crystal	space group	system	theory	remark	result
V11Fe	Immm, No. 71	-	r2SCAN	-	total magnetic moment per atom 0.19 Bohr magnetons per atom
SrCa2Sb2	P-3m1, No. 164	-	r2SCAN+rVV10	-	average second-order on-site IFC of Sr atoms 48 N/m; average second-order on-site IFC of Ca atoms 71 N/m; average second-order on-site IFC of Sb atoms 79 N/m
Sn(100) on In2O3(11−20) (corundum structure)	-	-	r2SCAN+rVV10	this method failed a lab check: a work of adhesion's change between two substrates	work of separation 0.96 J m-2; W_adh (upper limit 2 × metal surface energy) 0.96 J m-2; equilibrium wetting angle θ_eq 52 degrees
RbSrSb (100) surface	P4/nmm, No. 129	14.0 Å film	TASK	-	CBM depth below vacuum 0.57 eV
LiCa2NiN2	Pmmm, No. 47	-	r2SCAN	-	bulk modulus B 89 GPa
Y4CSe3	I4/mmm	-	r2SCAN	-	product of resistivity and electron mean free path along the least favourable axis 25.4 ×10⁻¹⁶ Ω m²
AgCuIn2Se4	I-4, No. 82	positive charge carriers (holes)	r2SCAN + SOC	The undoped crystal's own electrons and holes change the coefficient by 10 μV/K or more up to 10¹⁸ per cm³ at 300 K, up to 10¹⁹ at 600 K and up to 10²⁰ at 900 K, and the second set's often at heavier doping and lower temperature too. Those values, of which some even have their sign reversed, hang on the gap, and on giving electrons and holes the same relaxation time. r2SCAN usually makes a gap too narrow. HSE06 gives these bands a gap of 0.77 eV	peak τ-scaled power factor σS²/τ at 300 K 13 ×10¹⁰ W/(m K² s); peak τ-scaled power factor σS²/τ at 600 K 37 ×10¹⁰ W/(m K² s); peak τ-scaled power factor σS²/τ at 900 K 56 ×10¹⁰ W/(m K² s)
Ba2InO3F	P4/nmm	Ba vacancy, site 2c at 0.25 0.25 0.38	r2SCAN with HSE06 band edges	further charges may be stable	E_ZPL (electron capture, initial charge -1) 2.85 eV; lattice relaxation energy for electron capture by the -1 charge state 1.02 eV; mean energy of the phonons coupled to electron capture by a center of charge -1 43 meV; lower-bound Huang-Rhys factor for capture of an electron by the defect with charge -1 23.9; classical barrier height E_b for radiationless electron capture at defect charge -1 0.82 eV; luminescence peak if a centre of charge -1 captures an electron radiatively 1.83 eV